Within r2SCAN+rVV10, C<sub>14</sub>H<sub>11</sub>Br<sub>2</sub>Cu<sub>2</sub>N<sub>5</sub> (P-1) is found to have a hole mass m<sub>h</sub> at 14° off the b-axis of 25 m0 and a hole mass 11° off [10−1] of 35 m0.
Within r2SCAN, BaHgPdF6 (C2) is found to have a hole eff. mass (b direction) of 0.48 m0 and a m<sub>h</sub>* (⊥ ab plane) of 12 m0.